| Formula | Symmetry | Theory | Result |
|---|---|---|---|
| As3Se2 | C2/m, No. 12 | rev-vdW-DF2 | unit cell volume 548.4 Å³; number of formula units Z 4; volume per atom 27.42 Å³ |
| InSc2Y3N6 | Pm, No. 6 | GGA-PBEsol | unit cell volume (Z = 1) 156.1 Å³; volume per atom 13.01 Å³ |
| ZrSrO2S | P4mm, No. 99 | r²SCAN | unit cell volume (5 atoms) 92.50 Å³ |
| W2La2O9 | P-1, No. 2 | MACE-MPA-0+D3(BJ) (machine-learned potential) | unit cell volume (26 atoms) 355.5 Å³; volume per atom 13.67 Å³ |